SnBeTl2Te4 (#121) / r2SCAN+rVV10 / calculated band gap 0.77 eV